First-principles data

Crystal	Space group	Theory	Result
ordered HgS0.5Te0.5	P3m1	r²SCAN+D3(BJ)-ATM+SOC	cell volume 358.5 Å³; number of atoms in the cell 12
luzonite-type Ga3InP4	P-43m	r2SCAN	unit cell volume 172.5 Å³; number of formula units Z 1